Calculated properties

r2SCAN+rVV10 gives Br2Ca2CuO2 (I4/mmm, #139) an energy cost of exfoliation per unit area (ΔE_exf) of 17.8 meV/Å², a per-atom exfoliation energy of 38 meV per atom, an ionisation energy I of the free-standing layer of 5.90 eV and a monolayer electron affinity χ of 5.19 eV.
r2SCAN+rVV10 predicts that As3GeSi2 (C2/m, #12) has an energy cost of exfoliation per unit area (ΔE_exf) of 17.2 meV/Å², a per-atom exfoliation energy of 58 meV per atom, an ionisation energy I of the free-standing layer of 5.65 eV and a monolayer electron affinity χ of 3.87 eV.
r2SCAN+U+rVV10 predicts that Mn2O6Ti (C2/m, #12) has an energy cost of exfoliation per unit area (ΔE_exf) of 21.7 meV/Å², a per-atom exfoliation energy of 53 meV per atom, an ionisation energy I of the free-standing layer of 8.83 eV and a monolayer electron affinity χ of 6.09 eV.
r2SCAN+rVV10 predicts that vanadium(IV) selenide (R3m, #160) has an energy cost of exfoliation per unit area (ΔE_exf) of 21.7 meV/Å², a per-atom exfoliation energy of 70 meV per atom, an ionisation energy I of the free-standing layer of 5.93 eV, a monolayer electron affinity χ of 5.29 eV and a net magnetic moment of the monolayer of 1 μB per formula unit.
r2SCAN+U+rVV10 gives ZnMoF6 (C2/m) an energy cost of exfoliation per unit area (ΔE_exf) of 19.6 meV/Å², a per-atom exfoliation energy of 61 meV per atom, an ionisation energy I of the free-standing layer of 7.73 eV, a monolayer electron affinity χ of 5.86 eV and a net magnetic moment of the monolayer of 2 μB per formula unit.
vdW-DF-cx gives monoclinic tantalum(IV) telluride (C2/m, #12) an energy cost of exfoliation per unit area (ΔE_exf) of 30.67 meV/Å².
r2SCAN+rVV10 gives Ca2RhSi (R3m) an energy cost of exfoliation per unit area (ΔE_exf) of 50.4 meV/Å², a per-atom exfoliation energy of 181 meV per atom, a N(EF) of the monolayer of 0.81 per eV per atom, a work function of the layer of 2.82 eV and an overall nucleus-to-nucleus thickness of the 2D sheet of 3.62 Å.
r2SCAN+rVV10 predicts that MnOSe (Pnma) has an energy cost of exfoliation per unit area (ΔE_exf) of 22.3 meV/Å², a per-atom exfoliation energy of 65 meV per atom, an ionisation energy I of the free-standing layer of 5.59 eV and a monolayer electron affinity χ of 5.34 eV.
r2SCAN+rVV10 gives 4Hc-tantalum(IV) selenide an energy cost of exfoliation per unit area (ΔE_exf) of 22.7 meV/Å² and an E_exf (no vdW term) of 4.77 meV/Å².
r2SCAN+rVV10 gives Nb3SI3Cl4 (P3m1) an energy cost of exfoliation per unit area (ΔE_exf) of 15.5 meV/Å², a per-atom exfoliation energy of 64 meV per atom and a ΔV_vac across the monolayer of 0.15 eV.
r2SCAN+D4 predicts that Ge2Te3 (R-3m, #166) has an energy cost of exfoliation per unit area (ΔE_exf) of 20.1 meV/Å² and an E_exf (no vdW term) of 6.4 meV/Å².
r2SCAN+rVV10 predicts that InSnTe3 (C2/m, #12) has an energy cost of exfoliation per unit area (ΔE_exf) of 21.7 meV/Å², a per-atom exfoliation energy of 63 meV per atom, a N(EF) of the monolayer of 0.23 per eV per atom, a work function of the layer of 5.11 eV and an overall nucleus-to-nucleus thickness of the 2D sheet of 9.21 Å.
r2SCAN+rVV10 gives NiSe6Ta2 (C2/m, #12) an energy cost of exfoliation per unit area (ΔE_exf) of 21.3 meV/Å², a per-atom exfoliation energy of 75 meV per atom, a N(EF) of the monolayer of 0.18 per eV per atom, a monolayer band overlap of 0.49 eV and a work function of the layer of 5.28 eV.
r2SCAN+rVV10 predicts that InScSe3 (Cmc21, #36) has an energy cost of exfoliation per unit area (ΔE_exf) of 15.7 meV/Å², a per-atom exfoliation energy of 42 meV per atom, an E_exf (lower-energy stacking) of 17.1 meV/Å² and an ionisation energy I of the free-standing layer of 6.56 eV.
r2SCAN+rVV10 predicts that Mg3In2F8 (C2/m) has an energy cost of exfoliation per unit area (ΔE_exf) of 11.7 meV/Å², a per-atom exfoliation energy of 28 meV per atom, an ionisation energy I of the free-standing layer of 6.26 eV and a monolayer electron affinity χ of 1.80 eV.
r2SCAN+rVV10 predicts that Ge3Se2Te (Cmc21, #36) has an energy cost of exfoliation per unit area (ΔE_exf) of 12.1 meV/Å², a per-atom exfoliation energy of 67 meV per atom and an E_exf (lower-energy stacking) of 23.0 meV/Å².
r2SCAN+rVV10 predicts that Ca4H8O7S (P3m1, #156) has an energy cost of exfoliation per unit area (ΔE_exf) of 20.7 meV/Å².
r2SCAN+rVV10 gives Se8TaTi3 (R-3m, #166) an energy cost of exfoliation per unit area (ΔE_exf) of 20.2 meV/Å², a per-atom exfoliation energy of 73 meV per atom, an E_exf (lower-energy stacking) of 22.7 meV/Å², a N(EF) of the monolayer of 0.47 per eV per atom and a work function of the layer of 5.25 eV.
rev-vdW-DF2 predicts that Sr3Ir (Cmcm) has an energy cost of exfoliation per unit area (ΔE_exf) of 42.3 meV/Å².
r2SCAN+rVV10 predicts that Cd(NO3)(OH)·H2O (Pbca, #61) has an energy cost of exfoliation per unit area (ΔE_exf) of 27.3 meV/Å², a per-atom exfoliation energy of 41 meV per atom, an E_exf (unrelaxed layer) of 35.7 meV/Å², an ionisation energy I of the free-standing layer of 7.75 eV and a monolayer electron affinity χ of 3.78 eV.
r2SCAN+rVV10 gives Nd(NH2SO3)3·2H2O (P-1, #2) (remark: 4f levels left out) an energy cost of exfoliation per unit area (ΔE_exf) of 30.7 meV/Å², a per-atom exfoliation energy of 39 meV per atom, an E_exf (unrelaxed layer) of 38.5 meV/Å² and an ionisation energy I of the free-standing layer of 7.09 eV.
r2SCAN+rVV10 gives In2SSe2 (C2/m, #12) an energy cost of exfoliation per unit area (ΔE_exf) of 16.1 meV/Å², a per-atom exfoliation energy of 43 meV per atom, an ionisation energy I of the free-standing layer of 6.46 eV and a monolayer electron affinity χ of 4.52 eV.
r2SCAN+rVV10 gives BaCuRhSr (R3m, #160) an energy cost of exfoliation per unit area (ΔE_exf) of 41.5 meV/Å², a per-atom exfoliation energy of 166 meV per atom, a N(EF) of the monolayer of 0.84 per eV per atom, a ΔV_vac across the monolayer of 0.05 eV and a net magnetic moment of the monolayer of 0.58 μB per formula unit.
r2SCAN+rVV10 predicts that RhSe4V (Cm, #8) has an energy cost of exfoliation per unit area (ΔE_exf) of 23.5 meV/Å², a per-atom exfoliation energy of 80 meV per atom, a ΔV_vac across the monolayer of 0.02 eV and an overall nucleus-to-nucleus thickness of the 2D sheet of 3.36 Å.